DFT results

We ran r²SCAN on Ba3Zn3Al [Cmcm] and found that its energy above hull (E_hull) is 23 meV atom⁻¹, its energy of cohesion is 2.22 eV atom⁻¹, its density of states at the Fermi energy is 0.51 per eV per atom, its unrenormalized Sommerfeld coefficient γ_0 is 8.40 mJ/(mol K²) and its mass per unit volume is 4.83 g cm⁻³.

We ran r²SCAN on Ba4CaPa3O12 [Im-3m] and found that its energy above hull (E_hull) is 20 meV atom⁻¹, its energy of cohesion is 6.68 eV atom⁻¹, its density of states at the Fermi energy is 0.66 per eV per atom, its unrenormalized Sommerfeld coefficient γ_0 is 31.0 mJ/(mol K²), its mass per unit volume is 7.00 g cm⁻³ and its formation energy with SOC is -3.519 eV atom⁻¹.

When Y3RhIn5 [P-62m] is calculated with r²SCAN, the energy above hull (E_hull) is 0.0 meV atom⁻¹, the energy of cohesion is 4.03 eV atom⁻¹, the density of states at the Fermi energy is 0.32 per eV per atom, the unrenormalized Sommerfeld coefficient γ_0 is 6.75 mJ/(mol K²) and the mass per unit volume is 7.27 g cm⁻³.

We ran r²SCAN on Ca2La2Ru [P4/mmm] and found that its energy above hull (E_hull) is 49 meV atom⁻¹, its energy of cohesion is 3.81 eV atom⁻¹, its density of states at the Fermi energy is 0.74 per eV per atom, its unrenormalized Sommerfeld coefficient γ_0 is 8.75 mJ/(mol K²) and its mass per unit volume is 4.27 g cm⁻³.